With r2SCAN meta-GGA, we obtain for the In0.25Ga0.75N/GaN(0001) heterojunction with an interfacial Bi_N defect (at a coverage of 0.95 × 10¹⁴ atoms cm⁻²) a segregation energy (from the interior of GaN) of -1.01 eV and a segregation energy (from the interior of In0.25Ga0.75N) of 0.05 eV.
Calculations on interstitial chlorine segregated at the MoSi2(110)/Si(111) interface (at a coverage of 1.95 × 10¹⁴ atoms cm⁻²) with HSE06 hybrid DFT (remark: another sort of site lies lower; a nearly equal site gives another shift; the contact is strongly strained; a lone dopant may differ; an idealized interface; the same calculation in r2SCAN failed its lab check) yield a segregation energy (from the interior of Si) of -2.50 eV, a segregation energy (from the interior of MoSi2) of -9.37 eV and a partition energy (inside MoSi2 less inside Si) of 6.88 eV.
Calculations on Br as an interstitial at the interface of Si0.5Ge0.5 on Si(110) (1.19×10¹⁴ per cm²) with HSE06 hybrid DFT (remark: another sort of site lies lower; the alloy is an ordered stand-in) yield a segregation energy (from the interior of Si) of -0.19 eV, a segregation energy (from the interior of Si0.5Ge0.5) of 0.02 eV and a partition energy (inside Si0.5Ge0.5 less inside Si) of -0.21 eV.
With r2SCAN meta-GGA, we obtain for C54-TiSi2(111) contact on Si(001) with W_Ti at the interface (at a coverage of 1.12 × 10¹⁴ atoms cm⁻²) (remark: an idealized interface; this method failed its lab check) a segregation energy (from the interior of C54-TiSi2) of -0.03 eV and a shift of the electron barrier (doped less clean) of -0.02 eV.
With HSE06 hybrid DFT, we obtain for hydrogen at an interfacial interstitial position in the NiSi(001)/Si(001) contact (at a coverage of 1.12 × 10¹⁴ atoms cm⁻²) (remark: the contact is strongly strained; an idealized interface; the same calculation in r2SCAN failed its lab check) a segregation energy (from the interior of Si) of -1.86 eV, a segregation energy (from the interior of NiSi) of -1.06 eV and a partition energy (inside NiSi less inside Si) of -0.80 eV.
Calculations on carbon replacing silicon at the interface of C54 TiSi2(311) on Si(111) (at a coverage of 0.43 × 10¹⁴ atoms cm⁻²) with r2SCAN meta-GGA (remark: another sort of site lies lower; the contact is strongly strained; an idealized interface; this method failed its lab check) yield a segregation energy (from the interior of Si) of -0.84 eV and a segregation energy (from the interior of C54-TiSi2) of -2.18 eV.
Calculations on interstitial fluorine segregated at the TiSi(001)/Si(111) interface (at a coverage of 1.95 × 10¹⁴ atoms cm⁻²) with r2SCAN meta-GGA (remark: another sort of site lies lower; the contact is strongly strained; an idealized interface; this method failed its lab check) yield a segregation energy (from the interior of Si) of -0.93 eV, a segregation energy (from the interior of TiSi) of -1.16 eV and a partition energy (inside TiSi less inside Si) of 0.23 eV.
Calculations on Si(111)/CoSi2(111) heterointerface of type B with C atoms occupying Si sites (at a coverage of 1.95 × 10¹⁴ atoms cm⁻²) with HSE06 hybrid DFT (remark: another sort of site lies lower; a nearly equal site gives another shift; the contact is strongly strained; a lone dopant may differ; an idealized interface; the same calculation in r2SCAN failed its lab check) yield a segregation energy (from the interior of Si) of 0.03 eV, a segregation energy (from the interior of CoSi2) of -1.61 eV and a partition energy (inside CoSi2 less inside Si) of 1.65 eV.
With r2SCAN meta-GGA, we obtain for N substituting for Si at the TiSi(101)/Si(001) interface (at a coverage of 1.69 × 10¹⁴ atoms cm⁻²) (remark: another sort of site lies lower; a lone dopant may differ; an idealized interface; this method failed its lab check) a segregation energy (from the interior of Si) of -1.64 eV, a segregation energy (from the interior of TiSi) of -0.42 eV, a partition energy (inside TiSi less inside Si) of -1.22 eV and a shift of the electron barrier (doped less clean) of 0.07 eV.
With r2SCAN meta-GGA, we obtain for Al substituting for Si at the TiN(111)/Si(111) interface (at a coverage of 1.95 × 10¹⁴ atoms cm⁻²) (remark: the reference site may not be converged; a lone dopant may differ; an idealized interface; this method failed its lab check) a segregation energy (from the interior of Si) of -1.20 eV.
Calculations on an interfacial Bi_Ge or Bi_Si defect in the Ge/Si(110) heterostructure (at a coverage of 1.59 × 10¹⁴ atoms cm⁻²) with HSE06 hybrid DFT yield a segregation energy (from the interior of Si) of -0.02 eV, a segregation energy (from the interior of Ge) of 0.03 eV and a partition energy (inside Ge less inside Si) of -0.05 eV.
With HSE06 hybrid DFT, we obtain for Ga in place of Ge at the interface of Y3Ge5(0001) on Ge(111) (1.2×10¹⁴ per cm²) (remark: the reference site may not be converged; an idealized interface; the same calculation in r2SCAN failed its lab check) a segregation energy (from the interior of Ge) of -0.61 eV.